compound & symmetry & method & NN Pd–Bi separation [Å] & NN Ca–Pd separation [Å] & NN Ca–Bi separation [Å] \\
\hline
monoclinic Bi2PdCa2 & C2/m, monoclinic & r2SCAN+rVV10 & 2.75 & 3.17 & 3.23 \\